- Li2ZnPb [F-43m]: r2SCAN calculated density 6.58 g cm⁻³, energy relative to the most stable decomposition products 23 meV/atom, atomization energy per atom 2.13 eV per atom, DOS(E_F) 0.08 per eV per atom
- KBaFe4P4 [Cmmm]: r2SCAN ΔE_f -0.66 eV per atom